Ag2HgSiSSe3 in Cm, #8, Br substituting for S (Br(S)), sublattice concentration 1/4 by MACE-MPA-0 (machine-learned potential) -> substitutional energy -0.1 eV
amorphous Hf–Zr–O (22.3 at.% Hf, 11 at.% Zr and 66.7 at.% O) by r2SCAN with HSE06's shift (remark: a learned potential made the glass) -> calculated optical band gap Eg from the Tauc plot 5.256 eV, n(633 nm) 2.118
Bi2MoSbO8 in Cmmm by r2SCAN+U -> conduction-band effective mass along a 0.61 mₑ, electron effective mass along [001] 0.74 mₑ, electron effective mass along b 4.6 mₑ
ordered Hg0.2Zn0.8Te in R3m, #160, at a pressure of 1.5 GPa by r²SCAN (remark: without LO-TO splitting) -> highest optical phonon frequency at Γ 202 cm⁻¹
Mn3Fe2Co in Pm, #6 by PET-OMat-S (machine-learned potential) -> G_VRH 60.68 GPa, VRH-averaged elastic modulus E 153.2 GPa, isotropic Poisson ratio (VRH) 0.262, aggregate compressional wave velocity VP 4.749 km s⁻¹, transverse wave speed cT in a polycrystalline solid 2.696 km s⁻¹, Debye temperature derived from elastic moduli 399.8 K
ZnAl2S4 in Fd-3m by r²SCAN -> upper limit of the phonon spectrum 478 cm⁻¹, maximum ωLO(Γ) 478 cm⁻¹, average phonon wavenumber 263 cm⁻¹, TD derived from the average phonon frequency 504 K, widest phononic band gap 0 cm⁻¹, zero-point energy (ZPE) 48.8 meV atom⁻¹
K2Hg3Ge2Se8 in Aea2, #41 by r²SCAN -> incompressibility 17 GPa
Ag2CdSiTe2Se2 in C2, #5, holes by HSE06 + SOC -> S (600 K, doping 1e+18 cm⁻³) 625 uV/K, S (600 K, doping 1e+19 cm⁻³) 430 uV/K, S (600 K, doping 1e+20 cm⁻³) 256 uV/K, S (600 K, doping 1e+21 cm⁻³) 112 uV/K
Ca2Pt4InGa3 in P-4m2, #115 by r²SCAN -> size of the In NMR quadrupolar coupling CQ 144 MHz, highest-frequency In NQR line 24.0 MHz
YF3 in Pnma, #62, interstitial Co (Co(i)) diffusion, orthorhombic, neutral, unpaired electrons: 1 by r²SCAN -> barrier to migration in the [0 1 0] direction 0.23 eV, upper limit on E_mig for 3D diffusion 0.79 eV
Fe3Ni3Si2 in Pmmm, #47 by r²SCAN -> 3d-projected local density of states at the Fermi level per eV per iron atom 0.68, 3d-projected local density of states at the Fermi level per eV per nickel atom 0.56, 3p-projected local density of states at the Fermi level per eV per silicon atom 0.18
Cs4SnBr6 in R-3c by r2SCAN+rVV10 -> rms vibrational amplitude of cesium along a single axis at T = 0 K 0.053 Å, rms vibrational amplitude of tin along a single axis at T = 0 K 0.046 Å, rms vibrational amplitude of bromine along a single axis at T = 0 K 0.059 Å